First-principles data

When Zr5O2 (space group C2/c, #15) is calculated with r2SCAN, the product of λ and the phonons' mean square energy in r2SCAN, with any correction for spin-orbit coupling is 177 meV² and the logarithmic mean energy of the phonons that couple in r2SCAN, with any correction for spin-orbit coupling is 19.8 meV.

We ran r2SCAN+U+rVV10 on Zn2Sn2O5 (space group Cmcm, #63) (ISPIN = 1) and found that its calculated band gap is 1.18 eV.

We ran r2SCAN on Pd4Au3 (space group Immm, #71) and found that its interband ε2 (0.5 eV) is 50, its interband ε2 (0.75 eV) is 49, its interband ε2 (1 eV) is 41, its interband ε2 (1.25 eV) is 29, its interband ε2 (1.5 eV) is 22 and its interband ε2 (2 eV) is 16.

We ran r2SCAN on Li4MgP2 (space group R-3m, #166) and found that its energy of formation is -0.68 eV per atom.